Simulation summary

crystal	space group	method	remark	result
monoclinic Ba3Zn2Ga3	C2/m	r²SCAN	-	mean Bader charge (Ba) 1.16 e; mean Bader charge (Zn) -0.41 e; mean Bader charge (Ga) -0.88 e
rhombohedral Cd2Zn2Se3Te	R3m	DFT-LDA	without LO-TO splitting	top optical phonon 235 cm-1